formula, space group, case, experiment, theory, remark, result
HfSiC₂, "P3m1, trigonal", uniaxial strain ε = -0.5% along [0001], -, MN12-SX, -, computed band-gap energy 2.1 eV
Sr₂La₂CuMnO₈, "C2/m, monoclinic", -, -, r2SCAN+U, -, effective electron mass in the b direction 0.34 m_0; electron m* at 2° relative to the c axis 1.6 m_0; electron effective mass at 2° from the normal to the bc plane 22 m_0
Tl₂AgF₆, "P4₂/mnm, tetragonal", -, -, r²SCAN, -, per-atom electron population of the occupied F(2p) states 5.6; occupied F 2p band center relative to the Fermi level -4.96 eV
Ni₆Fe₁₀O₂₁, "P-3, trigonal", -, -, r2SCAN+U, -, maximum atomic magnetic moment μ_max 3.94 μ_B; μ_0M_s 0.00 T; energy change from FM to the most stable non-FM ordering -181 meV per magnetic atom
wurtzite-derived Zn₂PN₃, -, "Ni replacing P, 25% Ni doping", -, PBEsol+SOC, -, net magnetic moment of the simulation cell (spin only) 1 μ_B; max. atomic spin moment ms 0.505 μ_B; magnitude of the largest atomic orbital magnetic moment 0.047 μ_B
Cs₃Rb₂InBr₆, "C2/m, monoclinic", -, -, r2SCAN+rVV10, -, C46 -3.5 GPa
V6F13, P-1, -, -, r2SCAN+U, -, effective electron mass in the b direction 11 m_0
Y₇Pd₂Se₂, "Imm2, orthorhombic", -, -, r²SCAN, -, K0 63 GPa
beta-CdTeO3, Pnma, -, CdTeO3 (phase not stated): formation enthalpy -645.6 kJ/mol (crystalline), r2SCANh, -, E_form -1.2 eV/atom
amorphous La₀.₇Si₀.₃O₁.₆₅ on a 4H-SiC substrate, -, -, -, r2SCAN with hybrid band edges, a learned potential made the glass; this method failed a lab check: barrier for electrons, conduction band offset of La₀.₇Si₀.₃O₁.₆₅ with respect to 4H-SiC 1.49 eV
Ba₂LuPO₆, "Fm-3m, cubic", -, -, MACE-MPA-0+D3(BJ) (machine-learned potential), -, lowest optical-branch frequency at the BZ center (negative for an imaginary mode) 134.8 1/cm
AgSiF₅, "C2/c, monoclinic", -, -, r2SCAN shifted to the HSE06 gap, -, long-wavelength refractive index 1.46; ε∞ 2.12; optical constant n at 589 nm 1.46; long-wavelength Δn 0.018; double refraction for 589 nm light 0.019; Vd 91
ZnInAlTeSe₃, "P1, triclinic", -, -, r2SCAN+rVV10 and r2SCAN, signs depend on the cell's orientation, e21 coefficient -0.02 C/m²; e22 coefficient -0.02 C/m²; e23 coefficient 0.01 C/m²; e24 coefficient 0.02 C/m²; e25 coefficient 0.13 C/m²; e26 coefficient -0.02 C/m²
Sr₂Cu₃AgP₄, "P-4m2, tetragonal", -, -, r²SCAN, -, NN Cu–P separation 2.38 Å; NN Ag–P separation 2.55 Å; NN Sr–P separation 3.18 Å
PtAuSn₆, "C2/m, monoclinic", -, -, r²SCAN, -, "plasma frequency ωp 3.42 eV; root-mean-square Fermi velocity 4.98 ×10⁵ m/s; ρ0λ product 22.9 ×10⁻¹⁶ Ω m²; smallest principal plasma frequency 3.08 eV; ωp,max 3.74 eV; figure of merit ρλ along the optimal transport axis 19.9 ×10⁻¹⁶ Ω m²"
BaIr4S8, C2/m, -, -, r²SCAN, -, C44 59.0 GPa; C55 71.3 GPa; C66 65.3 GPa; C15 7.3 GPa; C25 10.5 GPa; C35 -4.7 GPa
TiGa₃(101) on TaO₂(100), -, -, -, r2SCAN+rVV10, -, W_sep 1.87 J/m^2; d_min (film–substrate) 2.02 Å; contact potential difference Φ(TiGa₃) − Φ(TaO₂) -0.23 eV
NiFeCrO4, P21, -, -, r2SCAN+U, -, mean Bader atomic volume of nickel 11.0 Å3; mean Bader atomic volume of iron 7.5 Å3; mean Bader atomic volume of chromium 7.6 Å3; mean Bader atomic volume of oxygen 11.9 Å3
PtGa, "Pnma, orthorhombic", -, "PtGa (B20, P213): band gap 0 eV (a metal, no gap)", r²SCAN, -, computed electronic band gap Eg with SOC included 0.00 eV
La₂Ag₂O₅, "C2/m, monoclinic", at 4 GPa, -, GGA-PBEsol, -, lowest optical-branch frequency at the BZ center (negative for an imaginary mode) 68.06 1/cm
PZT 50/50 (Pb₂ZrTiO₆), "Cm, monoclinic", holes, -, HSE06 with spin–orbit coupling, -, thermoelectric power at 600 K and a carrier density of 1e+18 cm⁻³ 544 μV K⁻¹; thermoelectric power at 600 K and a carrier density of 1e+19 cm⁻³ 348 μV K⁻¹; thermoelectric power at 600 K and a carrier density of 1e+20 cm⁻³ 176 μV K⁻¹; thermoelectric power at 600 K and a carrier density of 1e+21 cm⁻³ 98 μV K⁻¹
amorphous Ag₅Ge₉S₂₀Te₆₆, -, -, -, r2SCAN+rVV10, a learned potential made the glass, material density 5.33 g/cm3
Ba4Sn9Bi3, P63/mmc, -, -, r²SCAN, -, mean atoms-in-molecules (AIM) charge on Ba 1.24 e; mean atoms-in-molecules (AIM) charge on Sn -0.40 e; mean atoms-in-molecules (AIM) charge on Bi -0.44 e
Hf₃SiO₈, "P-43m, cubic", -, -, r2SCAN+rVV10, -, r2SCAN+rVV10 work of adhesion Wad with Al(111) 1.36 J/m^2; wetting ratio with the aluminum (111) surface calculated using r2SCAN with the rVV10 van der Waals correction 0.62
Ca₄Te₂SeS, "P2/m, monoclinic", -, -, r2SCAN+rVV10, -, dE_g/dP -63.1 meV/GPa; computed band-gap deformation potential dE_g/d ln V 3.08 eV; computed slope of the minimum direct gap vs. ln(V/V0) 3.07 eV; bulk modulus under hydrostatic loading 48.8 GPa
VS2, R-3m, -, -, r2SCAN+rVV10, -, dip position in the reflection spectrum 400 nm; reflectivity at the bottom of the spectral dip 26 %
Sr₂Sc₂(B₂O₅)(BO₃)₂, "P-1, triclinic", "N replacing O, position 1a, x/a = 0, y/b = 0, z/c = 0", -, HSE06, further charges may be stable, (0/-) level relative to the valence band maximum 2.54 eV; (0/-) level's depth below the conduction band minimum 3.93 eV
orthorhombic silicon diphosphide, "Pbam, orthorhombic", electrons, -, HSE06 with spin–orbit coupling, -, thermoelectric power at 600 K and a carrier density of 1e+18 cm⁻³ -657 μV K⁻¹; thermoelectric power at 600 K and a carrier density of 1e+19 cm⁻³ -460 μV K⁻¹; thermoelectric power at 600 K and a carrier density of 1e+20 cm⁻³ -269 μV K⁻¹; thermoelectric power at 600 K and a carrier density of 1e+21 cm⁻³ -106 μV K⁻¹
K₃GaS₃, "P2₁/c, monoclinic", -, -, r2SCAN with spin–orbit coupling, -, magnitude of the valence-band spin splitting 0.00 meV; coefficient α of the SOC-induced valence-band spin splitting 0.00 eV Å; spin splitting ΔCB 0.00 meV; linear spin-splitting coefficient of the conduction band 0.00 eV Å
CaCuBi2, P4/nmm, -, -, r2SCAN+rVV10, -, CIELAB lightness L* 68; redness (a*) 22; CIE 1976 b* coordinate -1; C* value in CIELAB color space 22
Th₅GeSe₄, "Immm, orthorhombic", -, -, r2SCAN+rVV10, -, mean atoms-in-molecules (AIM) charge on Th 1.70 e; mean atoms-in-molecules (AIM) charge on Ge -1.98 e; mean atoms-in-molecules (AIM) charge on Se -1.63 e
In₃AlSb₄(331) surface, "P-43m, cubic", -, -, r²SCAN, -, γ_surf 0.6 J/m^2